DFT results

* AgCu2O2(SO4)2 (space group C2/m): r2SCAN (remark: has imaginary modes) most imaginary phonon frequency -59 cm-1